Calculations on PbCu2MnCl8 in P-1 with r²SCAN+U+rVV10 yield a Cu–Cl nearest-neighbor distance of 2.20 angstrom, a Mn–Cl nearest-neighbor distance of 2.34 angstrom and a Pb–Cl nearest-neighbor distance of 2.86 angstrom. With DFT-r2SCAN, we obtain for orthorhombic Mn4GeAs3 in Pmm2, No. 25 a Mn–As nearest-neighbor distance of 2.57 angstrom and a Mn–Ge nearest-neighbor distance of 2.57 angstrom. Calculations on Ca5Ni3 in I4/mcm with DFT-r2SCAN yield a shortest Ni–Ni distance of 2.27 angstrom and a Ca–Ni nearest-neighbor distance of 2.97 angstrom. Calculations on Sr10Cu5WMo4O30 in C2/m with r²SCAN+U yield a Mo–O nearest-neighbor distance of 1.91 angstrom, a W–O nearest-neighbor distance of 1.92 angstrom, a Cu–O nearest-neighbor distance of 1.97 angstrom and a Sr–O nearest-neighbor distance of 2.62 angstrom. With r²SCAN+U, we obtain for monoclinic RaNp(PO4)2 in C2/c, No. 15 a P–O nearest-neighbor distance of 1.53 angstrom, a Np–O nearest-neighbor distance of 2.30 angstrom and a Ra–O nearest-neighbor distance of 2.82 angstrom. With r²SCAN+rVV10, we obtain for RbMnScTe3 in Cmcm a Mn–Te nearest-neighbor distance of 2.66 angstrom, a Sc–Te nearest-neighbor distance of 2.97 angstrom and a Rb–Te nearest-neighbor distance of 3.64 angstrom. Calculations on monoclinic Sr3Cu2In3 in C2/m, No. 12 with DFT-r2SCAN yield a shortest Cu–Cu distance of 2.61 angstrom, a Cu–In nearest-neighbor distance of 2.64 angstrom, a Sr–Cu nearest-neighbor distance of 2.98 angstrom and a Sr–In nearest-neighbor distance of 3.44 angstrom. With DFT-r2SCAN, we obtain for rhombohedral SrGaF6 in R-3m, No. 166 a Ga–F nearest-neighbor distance of 1.88 angstrom and a Sr–F nearest-neighbor distance of 2.58 angstrom. Calculations on TiAg3Au12 in P4/mmm with DFT-r2SCAN yield a shortest Au–Au distance of 2.87 angstrom, a Ti–Au nearest-neighbor distance of 2.87 angstrom and an Ag–Au nearest-neighbor distance of 2.91 angstrom. With r²SCAN+rVV10, we obtain for trigonal Rb2LiGaCl6 in P-3m1, No. 164 a Ga–Cl nearest-neighbor distance of 2.37 angstrom, a Li–Cl nearest-neighbor distance of 2.49 angstrom and a Rb–Cl nearest-neighbor distance of 3.46 angstrom. Calculations on tetragonal PaPu4O10 in I4/m, No. 87 with DFT-r2SCAN yield a Pa–O nearest-neighbor distance of 2.30 angstrom and a Pu–O nearest-neighbor distance of 2.34 angstrom. Calculations on monoclinic Ba2GaAsO in P21/m, No. 11 with r²SCAN+rVV10 yield a Ga–O nearest-neighbor distance of 1.90 angstrom, a Ba–O nearest-neighbor distance of 2.57 angstrom and a Ga–As nearest-neighbor distance of 2.76 angstrom. Calculations on rhombohedral SrIr3 in R-3m, No. 166 with DFT-r2SCAN yield a shortest Ir–Ir distance of 2.56 angstrom and a Sr–Ir nearest-neighbor distance of 3.14 angstrom. Calculations on KPdTl in P21/m with DFT-r2SCAN yield a Pd–Tl nearest-neighbor distance of 2.77 angstrom and a K–Pd nearest-neighbor distance of 3.34 angstrom. Calculations on orthorhombic CsSCN in Pnma, No. 62 with r²SCAN+rVV10 yield a C–N nearest-neighbor distance of 1.18 angstrom, a C–S nearest-neighbor distance of 1.63 angstrom and a Cs–N nearest-neighbor distance of 3.13 angstrom. With DFT-r2SCAN, we obtain for orthorhombic Cs3NaGe4 in Cmcm, No. 63 a shortest Ge–Ge distance of 2.53 angstrom, a Na–Ge nearest-neighbor distance of 2.99 angstrom, a Cs–Ge nearest-neighbor distance of 3.65 angstrom and a shortest Cs–Cs distance of 3.82 angstrom. Calculations on orthorhombic KFeUS3 in Cmcm, No. 63 with DFT-r2SCAN yield a Fe–S nearest-neighbor distance of 2.30 angstrom, a U–S nearest-neighbor distance of 2.73 angstrom and a K–S nearest-neighbor distance of 3.20 angstrom. With DFT-r2SCAN, we obtain for Tl2GaNp3O12 in C2/m a Np–O nearest-neighbor distance of 1.90 angstrom, a Ga–O nearest-neighbor distance of 1.95 angstrom and a Tl–O nearest-neighbor distance of 2.85 angstrom. Calculations on tetragonal Ba3Cu2Sc2O5S2 in I4/mmm, No. 139 with DFT-r2SCAN yield a Sc–O nearest-neighbor distance of 1.98 angstrom, a Cu–S nearest-neighbor distance of 2.43 angstrom and a Ba–O nearest-neighbor distance of 2.69 angstrom. With DFT-r2SCAN, we obtain for hexagonal Pd6AuSb in P-6m2, No. 187 a shortest Pd–Pd distance of 2.81 angstrom, a Pd–Au nearest-neighbor distance of 2.82 angstrom and a Pd–Sb nearest-neighbor distance of 2.82 angstrom. With DFT-r2SCAN, we obtain for rhombohedral La2Mn2Ni15 in R-3m, No. 166 a shortest Ni–Ni distance of 2.40 angstrom, a shortest Mn–Mn distance of 2.50 angstrom and a La–Ni nearest-neighbor distance of 3.00 angstrom. Calculations on rhombohedral PbHgF6 in R-3, No. 148 with DFT-r2SCAN yield a Pb–F nearest-neighbor distance of 2.08 angstrom and a Hg–F nearest-neighbor distance of 2.29 angstrom. Calculations on Fe3(SO4)4·14H2O in P-1 with r²SCAN+U+rVV10 yield a H–O nearest-neighbor distance of 0.97 angstrom, a S–O nearest-neighbor distance of 1.46 angstrom and a Fe–O nearest-neighbor distance of 1.96 angstrom. Calculations on monoclinic AgAsOSe in P21, No. 4 with DFT-r2SCAN yield an As–O nearest-neighbor distance of 1.79 angstrom, an As–Se nearest-neighbor distance of 2.44 angstrom and an Ag–Se nearest-neighbor distance of 2.57 angstrom. With r²SCAN+rVV10, we obtain for Rb3LiCe2Se6 in C2/m a Ce–Se nearest-neighbor distance of 2.86 angstrom, a Li–Se nearest-neighbor distance of 2.94 angstrom and a Rb–Se nearest-neighbor distance of 3.38 angstrom. Calculations on CsCuMn2Cl8 in P-3 with r²SCAN+U+rVV10 yield a Mn–Cl nearest-neighbor distance of 2.29 angstrom, a Cu–Cl nearest-neighbor distance of 2.37 angstrom and a Cs–Cl nearest-neighbor distance of 3.63 angstrom. Calculations on tetragonal Y5Zn in P4/mmm, No. 123 with DFT-r2SCAN yield an Y–Zn nearest-neighbor distance of 3.12 angstrom and a shortest Y–Y distance of 3.50 angstrom. Calculations on orthorhombic Ba4OS3 in Pmm2, No. 25 with r²SCAN+rVV10 yield a Ba–O nearest-neighbor distance of 2.52 angstrom and a Ba–S nearest-neighbor distance of 3.08 angstrom. With DFT-r2SCAN, we obtain for cubic Tb3Au3Sb4 in I-43d, No. 220 an Au–Sb nearest-neighbor distance of 2.79 angstrom and a Tb–Au nearest-neighbor distance of 3.03 angstrom. Calculations on monoclinic Sr5Ir2Zn5 in C2/m, No. 12 with DFT-r2SCAN yield an Ir–Zn nearest-neighbor distance of 2.46 angstrom, a shortest Zn–Zn distance of 3.04 angstrom, a Sr–Ir nearest-neighbor distance of 3.15 angstrom and a Sr–Zn nearest-neighbor distance of 3.17 angstrom. Calculations on orthorhombic Y4PtGa3 in Pmm2, No. 25 with DFT-r2SCAN yield a shortest Ga–Ga distance of 2.61 angstrom, a Pt–Ga nearest-neighbor distance of 2.72 angstrom, an Y–Pt nearest-neighbor distance of 2.97 angstrom and an Y–Ga nearest-neighbor distance of 2.99 angstrom. With r²SCAN+rVV10, we obtain for orthorhombic ErTmAg2Te4 in Cmm2, No. 35 an Ag–Te nearest-neighbor distance of 2.86 angstrom, a Tm–Te nearest-neighbor distance of 2.99 angstrom and an Er–Te nearest-neighbor distance of 3.00 angstrom.